DFT results

According to PET-MAD-S 1.6+D3(BJ) (machine-learned potential), In$_{6}$N$_{5}$P (P31m, No. 157) has a lowest optical phonon at the zone centre (negative if imaginary) of 77.67 cm⁻¹.